Calculations on the 121Sb Mössbauer spectrum of BiSb3Se6 (space group P21/m, #11) with r2SCAN+rVV10 yield a mean isomer shift against InSb of -6.62 mm/s.